Compound  Space group  Theory  Bulk modulus [GPa]  measured
Ga1 O1 Sc3  Pmmm, no. 47  SevenNet-l3i5 (machine-learned potential)  86  -
Ag1 Cu1 In1 La1  F-43m, no. 216  r²SCAN  75  -
MoReS4  Pmmn  r2SCAN+D3(BJ)  51  -
F6 Sn1 Ti1  Fm-3m, no. 225  PET-MAD-S 1.6 (machine-learned potential)  48  -
Co2 Ga3 Zr1  P6/mmm, no. 191  r²SCAN  150  -
zinc selenate  Cmcm, no. 63  r²SCAN  71  -
Cl12 Cr3 Cs1 Mg1 Rb3  R-3, no. 148  r2SCAN+rVV10  37  -
As1 Mg1 P1 Sn1  Cc, no. 9  PET-MAD-S 1.6+D3(BJ) (machine-learned potential)  56  -
Mn2 Ni1 Zn1  Fm-3m, no. 225  r²SCAN  124  -
nickel disulphide  Pnnm, no. 58  PBEsol  125  NiS2 (vaesite, Pa-3): bulk modulus = 109 GPa (linear P-V fit to 4 GPa, static compression)
Cs1 Ni1 O2  I-42d, no. 122  r2SCAN+U  69  -
Br2 Ce1 Cl2  P2/c, no. 13  r2SCAN+rVV10  10  -
eta-W₃Fe₃C  -  r²SCAN  254  -
C1 S6 Si1 Tl4  P-1, no. 2  r2SCAN+rVV10  21  -
Mg1 O6 Zn5  P31m, no. 157  PET-OMAD-S (machine-learned potential)  138  -
Rh2 Sr1 Y1 Zn1  Imm2, no. 44  r²SCAN  88  -